Calculated properties

| Compound | Space group | Method | Highest magnetic moment on any atom [Bohr magnetons] | net magnetization [T] | Lowest energy among non-FM spin configurations, referenced to FM [meV per magnetic atom] |
|---|---|---|---|---|---|
| iron indium oxide FeInO₃ | R3m, #160 | r2SCAN+U+rVV10 | 3.82 | 0.00 | -203 |